First-principles data

Formula; Space group; Method; Result
tetragonal TaFePd6; P4/mmm; DFT-r2SCAN; maximum spin moment within an atomic sphere 3.59 μ_B
Y3FeIn2Al3; P-62m; DFT-r2SCAN; maximum spin moment within an atomic sphere 2.41 μ_B
hexagonal Co6AuP4; P-6m2; DFT-r2SCAN; maximum spin moment within an atomic sphere 0.55 μ_B
orthorhombic MnMoO4; Cmcm; r2SCAN+U; "maximum spin moment within an atomic sphere 4.18 μ_B; energy of the lowest competing magnetic order relative to the lowest altermagnetic order -2.8 meV per magnetic atom"